Computed values

[GGA-PBEsol] Al3InP3As in Pmm2, ε_biax = +1.5% in the (001) plane, all other strains zero: low-frequency dielectric constant = 12